Computed values

r²SCAN predicts that Sr3MgIrO6 (R-3c) (at a temperature of 600 K) has a cubic-to-harmonic force ratio in percent at classical thermal displacements of 21, a percentage contribution of four-phonon processes to the scattering of heat-carrying phonons of 9 and a wave-like tunneling share of κL in percent of 26.